Calculated properties

- Cl8 Cs1 Cu2 Tc1 (#12): HSE computed band gap 0.0 eV
- ZrTiPbO2 (Cmcm): TM computed band gap 0.0 eV
- La1 O9 Pu2 Rb3 (#156): HSE computed band gap 2.5 eV
- Cd1 I8 Pb3 (#166): HSE computed band gap 2.8 eV
- hafnium carbodiimide (Hf(CN2)2) (#148): HSE computed band gap 4.3 eV
- Al2 Ba3 N4 (#52): HSE computed band gap 2.6 eV
- Hf2 N3 Na1 (#164): HSE computed band gap 3.0 eV
- FeInF3 (I4/mcm): HSE computed band gap 2.8 eV
- Hf1 N4 Zn4 (#62): r²SCAN computed band gap 0.9 eV
- As1 Ca1 K1 (#129): HSE computed band gap 2.1 eV
- Cr1 O24 P6 Sn2 Ti3 (#146): r2SCAN+U computed band gap 0.4 eV
- cubic boron nitride: HSE computed band gap 5.9 eV; vs observed: band gap = 6.1 eV (cubic)